Calculated properties

## lithium oxide (Li$_2$O) (space group Fm-3m)
HSEsol results
volume of the conventional unit cell (Z = 4): 93.24 Å³

## Ca$_4$GeTe$_5$ (space group I4/mmm)
DFT (r2SCAN) results
volume of the conventional unit cell: 629.0 Å³
number of atoms in the cell: 20

## MgZn$_3$S$_2$Se$_2$ (space group R3m)
DFT (PBEsol) results
volume of the conventional unit cell (hexagonal axes): 518.8 Å³
number of formula units Z: 3

## CsRhF$_4$ (cesium rhodium fluoride) (space group I4/mcm)
DFT (r2SCAN) results
volume of the conventional unit cell (Z = 4): 395.8 Å³
volume per atom: 16.49 Å³

## BeFe2O4 (space group Pnma)
PBE+U results
volume of the conventional unit cell (28 atoms): 271.3 Å³
volume per atom: 9.690 Å³

## CsCl-type LuPd (space group Pm-3m)
DFT (PBEsol) results
volume of the conventional unit cell: 39.10 Å³
number of formula units Z: 1

## Zr2Ti2C3 (space group C2/m)
SevenNet-l3i5 (machine-learned potential) results
volume of the conventional unit cell (Z = 2): 189.3 Å³
volume per atom: 13.52 Å³

## alpha-calcium
DFT (PBEsol) results
volume of the conventional unit cell: 162.3 Å³
number of atoms in the cell: 4

## SrPd$_3$Au$_2$ intermetallic (space group Cmmm)
DFT (PBEsol) results
volume of the conventional unit cell (12 atoms): 229.2 Å³

## Cu2ScS3 (space group R3m)
DFT (PBE) results
volume of the conventional unit cell (hexagonal axes): 328.3 Å³
number of atoms in the cell: 18

## B2 iron rhodium
DFT (PBE) results
volume of the conventional unit cell: 27.15 Å³
number of formula units Z: 1

## Zr$_7$In intermetallic (space group Fm-3m)
PET-MAD-S 1.6 (machine-learned potential) results
volume of the conventional unit cell (32 atoms): 734.4 Å³
volume per atom: 22.95 Å³

## YbScBi$_4$O$_8$I$_2$ (space group I4/mmm)
DFT (PBEsol) results
volume of the conventional unit cell (Z = 2): 557.1 Å³
volume per atom: 17.41 Å³

## NiTi (space group Pnma)
PET-OMat-S (machine-learned potential) results
volume of the conventional unit cell: 109.7 Å³
number of formula units Z: 4
volume per atom: 13.71 Å³

## ThCo$_2$Sn$_2$ intermetallic (space group P4/nmm)
DFT (r2SCAN) results
volume of the conventional unit cell: 199.3 Å³
number of formula units Z: 2

## Rb2N3I (space group P4/mbm)
DFT (r2SCAN) results
volume of the conventional unit cell (12 atoms): 318.9 Å³
volume per atom: 26.57 Å³

## Li3Al2Bi2 (space group C2/m)
PET-OMAD-S (machine-learned potential) results
volume of the conventional unit cell (14 atoms): 317.9 Å³

## Nb$_3$As$_2$Te$_2$ (space group R-3m)
optB86b-vdW results
volume of the conventional unit cell (hexagonal axes): 446.7 Å³
number of atoms in the cell: 21

## Zr$_4$PtSi (zirconium platinum silicide) (space group P4/mcc)
DFT (PBEsol) results
volume of the conventional unit cell: 232.3 Å³
number of formula units Z: 2

## VWO5 (space group I4mm)
PET-OMat-S (machine-learned potential) results
volume of the conventional unit cell (Z = 2): 245.3 Å³

## HgZn4S3Se2 (space group Imm2)
hybrid DFT (HSE06) results
volume of the conventional unit cell: 446.3 Å³
number of formula units Z: 2
volume per atom: 22.31 Å³

## Ti$_4$Mo$_2$ZnGe (titanium molybdenum zinc germanide) (space group P4/mmm)
DFT (r2SCAN) results
volume of the conventional unit cell (Z = 1): 124.9 Å³

## low cristobalite (silica)
DFT (PBE) results
volume of the conventional unit cell: 184.3 Å³
number of atoms in the cell: 12

## Cu (space group Fm-3m)
DFT (PBEsol) results
volume of the conventional unit cell: 45.43 Å³
number of atoms in the cell: 4